Calculated properties

When CaMg4Cu (Pmma) is calculated with r2SCAN, the unscreened free-carrier plasma energy ħω_p is 5.00 eV, the lowest bare plasma energy over all polarisations is 3.88 eV, the lowest plasmon energy is 10.43 eV, the Q_LSP (−ε′/ε″) at 633 nm is 1.3, the solar absorptance αs (opaque) is 21 % and the fraction of daylight transmitted by a 10-nm-thick film is 28 %. We ran r2SCAN on La2Mg3Cu9 (C222) and found that its unscreened free-carrier plasma energy ħω_p is 3.93 eV, its lowest bare plasma energy over all polarisations is 3.69 eV, its lowest plasmon energy is 12.07 eV, its Q_LSP (−ε′/ε″) at 633 nm is 0.51, its solar absorptance αs (opaque) is 33 % and its fraction of daylight transmitted by a 10-nm-thick film is 27 %. When Ca4Ga3Si (Pmm2) is calculated with r2SCAN, the unscreened free-carrier plasma energy ħω_p is 3.01 eV, the lowest bare plasma energy over all polarisations is 1.90 eV, the lowest plasmon energy is 12.42 eV, the solar absorptance αs (opaque) is 53 %, the fraction of daylight transmitted by a 10-nm-thick film is 30 % and the width of the photon-energy range with hyperbolic dispersion is 0.02 eV. When ErPt2Si2 (I4/mmm) is calculated with r2SCAN, the unscreened free-carrier plasma energy ħω_p is 5.22 eV, the lowest bare plasma energy over all polarisations is 4.81 eV, the lowest plasmon energy is 16.95 eV, the Q_LSP (−ε′/ε″) at 633 nm is 0.28, the solar absorptance αs (opaque) is 41 % and the fraction of daylight transmitted by a 10-nm-thick film is 34 %. When AgTe (C2/m) is calculated with r2SCAN+rVV10, the unscreened free-carrier plasma energy ħω_p is 3.98 eV, the lowest bare plasma energy over all polarisations is 3.30 eV, the lowest plasmon energy is 11.89 eV, the solar absorptance αs (opaque) is 58 %, the fraction of daylight transmitted by a 10-nm-thick film is 44 % and the width of the photon-energy range with hyperbolic dispersion is 0.00 eV. We ran r2SCAN on HfTa5Mo4 (P4/mmm) and found that its unscreened free-carrier plasma energy ħω_p is 5.73 eV, its lowest bare plasma energy over all polarisations is 3.96 eV, its lowest plasmon energy is 14.52 eV, its solar absorptance αs (opaque) is 35 %, its fraction of daylight transmitted by a 10-nm-thick film is 23 % and its width of the photon-energy range with hyperbolic dispersion is 0.00 eV. When Ta3AlB8 (P6/mmm) is calculated with r2SCAN, the unscreened free-carrier plasma energy ħω_p is 5.99 eV, the lowest bare plasma energy over all polarisations is 4.99 eV, the Q_LSP (−ε′/ε″) at 633 nm is 0.26, the solar absorptance αs (opaque) is 36 %, the fraction of daylight transmitted by a 10-nm-thick film is 23 % and the width of the photon-energy range with hyperbolic dispersion is 0.00 eV. When CoSi2 (Cmce) is calculated with r2SCAN, the unscreened free-carrier plasma energy ħω_p is 4.32 eV, the lowest bare plasma energy over all polarisations is 2.08 eV, the solar absorptance αs (opaque) is 49 %, the fraction of daylight transmitted by a 10-nm-thick film is 41 % and the average imaginary part of the interband relative permittivity (800–2500 nm) is 24. When CoSi2 (Fm-3m) is measured, the plasma energy is 5.8 eV (optical). We ran r2SCAN on RhAl6 (Cmcm) and found that its unscreened free-carrier plasma energy ħω_p is 4.83 eV, its lowest bare plasma energy over all polarisations is 4.42 eV, its lowest plasmon energy is 17.52 eV, its Q_LSP (−ε′/ε″) at 633 nm is 0.25, its solar absorptance αs (opaque) is 30 % and its fraction of daylight transmitted by a 10-nm-thick film is 11 %. We ran r2SCAN on HfPd5Ag2 (I4/mmm) and found that its unscreened free-carrier plasma energy ħω_p is 3.31 eV, its lowest bare plasma energy over all polarisations is 3.11 eV, its lowest plasmon energy is 8.85 eV, its solar absorptance αs (opaque) is 40 %, its fraction of daylight transmitted by a 10-nm-thick film is 15 % and its width of the photon-energy range with hyperbolic dispersion is 0.00 eV. We ran r2SCAN on YAu2Sn (P63/mmc) and found that its unscreened free-carrier plasma energy ħω_p is 4.62 eV, its lowest bare plasma energy over all polarisations is 3.52 eV, its lowest plasmon energy is 12.25 eV, its solar absorptance αs (opaque) is 41 %, its fraction of daylight transmitted by a 10-nm-thick film is 25 % and its width of the photon-energy range with hyperbolic dispersion is 0.00 eV. When SrCuGaAl (R3m) is calculated with r2SCAN, the unscreened free-carrier plasma energy ħω_p is 4.85 eV, the lowest bare plasma energy over all polarisations is 4.09 eV, the lowest plasmon energy is 12.14 eV, the Q_LSP (−ε′/ε″) at 633 nm is 0.22, the solar absorptance αs (opaque) is 43 % and the fraction of daylight transmitted by a 10-nm-thick film is 35 %. When Pd4Ag3Te (I4/mmm) is calculated with r2SCAN, the unscreened free-carrier plasma energy ħω_p is 4.43 eV, the lowest bare plasma energy over all polarisations is 3.67 eV, the Q_LSP (−ε′/ε″) at 633 nm is 0.29, the solar absorptance αs (opaque) is 40 %, the fraction of daylight transmitted by a 10-nm-thick film is 28 % and the width of the photon-energy range with hyperbolic dispersion is 0.00 eV. We ran r2SCAN on Sc3CuGe3 (C2/m) and found that its unscreened free-carrier plasma energy ħω_p is 2.07 eV, its lowest bare plasma energy over all polarisations is 1.73 eV, its lowest plasmon energy is 15.98 eV, its solar absorptance αs (opaque) is 49 %, its fraction of daylight transmitted by a 10-nm-thick film is 26 % and its width of the photon-energy range with hyperbolic dispersion is 0.00 eV. When TiPd3In (C2/m) is calculated with r2SCAN, the unscreened free-carrier plasma energy ħω_p is 3.06 eV, the lowest bare plasma energy over all polarisations is 2.54 eV, the lowest plasmon energy is 10.47 eV, the Q_LSP (−ε′/ε″) at 633 nm is 0.01, the solar absorptance αs (opaque) is 41 % and the fraction of daylight transmitted by a 10-nm-thick film is 18 %. We ran r2SCAN on Ba2InIrO6 (Fm-3m) and found that its unscreened free-carrier plasma energy ħω_p is 1.05 eV, its lowest plasmon energy is 0.81 eV, its width of the transparent window on the high-energy side of the plasmon is 1.10 eV, its solar absorptance αs (opaque) is 78 %, its fraction of daylight transmitted by a 10-nm-thick film is 71 % and its average imaginary part of the interband relative permittivity (800–2500 nm) is 0.17. We ran r2SCAN on Sc2SnC (R-3m) and found that its unscreened free-carrier plasma energy ħω_p is 4.76 eV, its lowest bare plasma energy over all polarisations is 1.88 eV, its lowest plasmon energy is 13.01 eV, its interband transition threshold is 0.63 eV, its Q_LSP (−ε′/ε″) at 633 nm is 0.17 and its solar absorptance αs (opaque) is 47 %. When Fe2Rh (Cmcm) is calculated with r2SCAN, the unscreened free-carrier plasma energy ħω_p is 5.70 eV, the lowest bare plasma energy over all polarisations is 5.35 eV, the solar absorptance αs (opaque) is 40 %, the fraction of daylight transmitted by a 10-nm-thick film is 19 %, the width of the photon-energy range with hyperbolic dispersion is 0.00 eV and the average imaginary part of the interband relative permittivity (800–2500 nm) is 27. When UTaB4 (P6/mmm) is calculated with r2SCAN, the unscreened free-carrier plasma energy ħω_p is 3.53 eV, the solar absorptance αs (opaque) is 40 %, the fraction of daylight transmitted by a 10-nm-thick film is 18 % and the average imaginary part of the interband relative permittivity (800–2500 nm) is 50. When ScNiSn2 (Cmcm) is calculated with r2SCAN, the unscreened free-carrier plasma energy ħω_p is 3.79 eV, the lowest bare plasma energy over all polarisations is 3.36 eV, the lowest plasmon energy is 14.18 eV, the solar absorptance αs (opaque) is 45 %, the fraction of daylight transmitted by a 10-nm-thick film is 21 % and the width of the photon-energy range with hyperbolic dispersion is 0.00 eV. When CsYbS2 (R-3m) is calculated with r2SCAN+rVV10, the unscreened free-carrier plasma energy ħω_p is 0.56 eV, the lowest plasmon energy is 13.60 eV, the solar absorptance αs (opaque) is 84 %, the fraction of daylight transmitted by a 10-nm-thick film is 90 % and the average imaginary part of the interband relative permittivity (800–2500 nm) is 2.5. We ran r2SCAN on Ta2CoRh (P4/mmm) and found that its unscreened free-carrier plasma energy ħω_p is 5.14 eV, its lowest bare plasma energy over all polarisations is 3.67 eV, its lowest plasmon energy is 9.94 eV, its Q_LSP (−ε′/ε″) at 633 nm is 0.07, its solar absorptance αs (opaque) is 39 % and its fraction of daylight transmitted by a 10-nm-thick film is 20 %. When NbNiCu (Imm2) is calculated with r2SCAN, the unscreened free-carrier plasma energy ħω_p is 5.27 eV, the lowest bare plasma energy over all polarisations is 3.79 eV, the lowest plasmon energy is 15.60 eV, the solar absorptance αs (opaque) is 40 %, the fraction of daylight transmitted by a 10-nm-thick film is 19 % and the width of the photon-energy range with hyperbolic dispersion is 0.00 eV. We ran r2SCAN on TiTa5Nb2 (I4/mmm) and found that its unscreened free-carrier plasma energy ħω_p is 7.34 eV, its lowest bare plasma energy over all polarisations is 7.28 eV, its lowest plasmon energy is 13.86 eV, its Q_LSP (−ε′/ε″) at 633 nm is 0.57, its solar absorptance αs (opaque) is 32 % and its fraction of daylight transmitted by a 10-nm-thick film is 40 %. We ran r2SCAN on Ti2Ni2Cu2InAl (P-4m2) and found that its unscreened free-carrier plasma energy ħω_p is 3.11 eV, its lowest bare plasma energy over all polarisations is 2.99 eV, its lowest plasmon energy is 14.61 eV, its solar absorptance αs (opaque) is 49 %, its fraction of daylight transmitted by a 10-nm-thick film is 28 % and its width of the photon-energy range with hyperbolic dispersion is 0.00 eV. When CaLaCuZn (F-43m) is calculated with r2SCAN, the unscreened free-carrier plasma energy ħω_p is 3.96 eV, the lowest plasmon energy is 11.41 eV, the Q_LSP (−ε′/ε″) at 633 nm is 0.21, the solar absorptance αs (opaque) is 41 %, the fraction of daylight transmitted by a 10-nm-thick film is 33 % and the average imaginary part of the interband relative permittivity (800–2500 nm) is 26. When NiCu (P4/nmm) is calculated with r2SCAN, the unscreened free-carrier plasma energy ħω_p is 6.49 eV, the lowest bare plasma energy over all polarisations is 6.33 eV, the lowest plasmon energy is 4.85 eV, the width of the transparent window on the high-energy side of the plasmon is 0.00 eV, the Q_LSP (−ε′/ε″) at 633 nm is 0.78 and the solar absorptance αs (opaque) is 28 %. When Ca2LaNi4Al2 (C2/m) is calculated with r2SCAN, the unscreened free-carrier plasma energy ħω_p is 3.58 eV, the lowest bare plasma energy over all polarisations is 2.66 eV, the lowest plasmon energy is 11.98 eV, the Q_LSP (−ε′/ε″) at 633 nm is 0.33, the solar absorptance αs (opaque) is 39 % and the fraction of daylight transmitted by a 10-nm-thick film is 30 %. When Sc5MgCu4 (P4/mmm) is calculated with r2SCAN, the unscreened free-carrier plasma energy ħω_p is 4.50 eV, the lowest bare plasma energy over all polarisations is 3.80 eV, the lowest plasmon energy is 12.84 eV, the Q_LSP (−ε′/ε″) at 633 nm is 0.43, the solar absorptance αs (opaque) is 41 % and the fraction of daylight transmitted by a 10-nm-thick film is 44 %. We ran r2SCAN on Y3Ni2 (R-3) and found that its unscreened free-carrier plasma energy ħω_p is 1.71 eV, its lowest bare plasma energy over all polarisations is 1.65 eV, its lowest plasmon energy is 12.83 eV, its Q_LSP (−ε′/ε″) at 633 nm is 0.21, its solar absorptance αs (opaque) is 40 % and its fraction of daylight transmitted by a 10-nm-thick film is 25 %. When YPtAs (P63/mmc) is calculated with r2SCAN, the unscreened free-carrier plasma energy ħω_p is 3.02 eV, the lowest bare plasma energy over all polarisations is 2.76 eV, the lowest plasmon energy is 14.44 eV, the solar absorptance αs (opaque) is 53 %, the fraction of daylight transmitted by a 10-nm-thick film is 31 % and the width of the photon-energy range with hyperbolic dispersion is 0.00 eV. When TiTaV4 (F-43m) is calculated with r2SCAN, the unscreened free-carrier plasma energy ħω_p is 3.48 eV, the lowest plasmon energy is 10.53 eV, the solar absorptance αs (opaque) is 37 %, the fraction of daylight transmitted by a 10-nm-thick film is 10 % and the average imaginary part of the interband relative permittivity (800–2500 nm) is 42.